{"formula": "Li2TaO3", "sg": "P-1", "xc": "r2SCAN meta-GGA", "net magnetic moment [μB per formula unit]": 0.00}
{"formula": "KSrF3", "sg": "R3c", "xc": "r2SCAN meta-GGA", "net magnetic moment [μB per formula unit]": 0.00}
{"formula": "MgSi₂O₅", "sg": "Pbcn, #60", "xc": "PBE0", "net magnetic moment [μB per formula unit]": 0.00}
{"formula": "Mn₁₃Ge₂", "sg": "P1̄, #2", "xc": "r2SCAN meta-GGA", "net magnetic moment [μB per formula unit]": 0.00}
{"formula": "ZnBe2Se3", "sg": "Cc", "xc": "r2SCAN meta-GGA", "net magnetic moment [μB per formula unit]": 0.00}
{"formula": "cerium tritelluride", "sg": "Cmcm, #63", "xc": "r²SCAN+D4", "remark": "in its own antiferromagnetic order", "net magnetic moment [μB per formula unit]": 0.00}
{"formula": "C15 ZrMo₂", "xc": "MS2", "net magnetic moment [μB per formula unit]": 0.00}
{"formula": "Co₃CuAl₄", "sg": "P3m1, #156", "xc": "PBEsol+SOC", "remark": "another spin order may be lower", "net magnetic moment [μB per formula unit]": 3.46}
{"formula": "NaTbSe₂", "sg": "R3̄m, #166", "xc": "TASK", "remark": "other calculations of this phase find no net moment", "net magnetic moment [μB per formula unit]": 6.0}
{"formula": "CuSbF6", "sg": "R-3", "xc": "r2SCAN meta-GGA", "net magnetic moment [μB per formula unit]": 0.00}
{"formula": "Sr2CoO3F", "sg": "P4/nmm", "xc": "r2SCAN meta-GGA", "net magnetic moment [μB per formula unit]": 0.00}
{"formula": "Co2GeSi", "sg": "Pmma", "xc": "r2SCAN meta-GGA", "remark": "another spin order may be lower", "net magnetic moment [μB per formula unit]": 1.58}
{"formula": "CaIn(PO4)2", "sg": "C2/m", "xc": "r2SCAN meta-GGA", "net magnetic moment [μB per formula unit]": 1.00}
{"formula": "MgFeRh₂", "sg": "P4/mmm, #123", "xc": "r2SCAN meta-GGA", "net magnetic moment [μB per formula unit]": 4.41}
{"formula": "Th₂Ni₂SnBi", "sg": "P4̄m2, #115", "xc": "r2SCAN meta-GGA", "net magnetic moment [μB per formula unit]": 0.00}
{"formula": "PtSiO4", "sg": "Pnc2", "xc": "r2SCAN meta-GGA", "net magnetic moment [μB per formula unit]": 0.00}
{"formula": "Lu₃ScPb₂Te₂", "sg": "R3̄m, #166", "xc": "r2SCAN meta-GGA", "net magnetic moment [μB per formula unit]": 0.00}
{"formula": "VWCu₂", "sg": "Ibam, #72", "xc": "r2SCAN meta-GGA", "net magnetic moment [μB per formula unit]": 0.00}
{"formula": "TiTc2Al", "sg": "Fm-3m", "xc": "r2SCAN meta-GGA", "net magnetic moment [μB per formula unit]": 0.00}
{"formula": "cubic perovskite TlMnCl3", "sg": "Pm-3m", "xc": "HSE06 hybrid DFT", "remark": "in its own antiferromagnetic order", "net magnetic moment [μB per formula unit]": 0.00}
{"formula": "SrMo(BO₃)₂", "sg": "R3̄, #148", "xc": "r²SCAN+U", "net magnetic moment [μB per formula unit]": 2.0}
{"formula": "dimorphite (tetraarsenic trisulfide)", "xc": "r²SCAN+rVV10", "net magnetic moment [μB per formula unit]": 0.00}
{"formula": "RuCoNi", "sg": "C2/m, #12", "xc": "r2SCAN meta-GGA", "remark": "another spin order may be lower", "net magnetic moment [μB per formula unit]": 3.16}
{"formula": "CaLaN", "sg": "P4/nmm, #129", "xc": "r²SCAN+rVV10", "net magnetic moment [μB per formula unit]": 0.4}